According to r²SCAN, Fe₅NiRh₆ (Cmmm) has a minimum iron–rhodium bond distance d_min of 2.56 angstrom and a minimum nickel–rhodium bond distance d_min of 2.60 angstrom.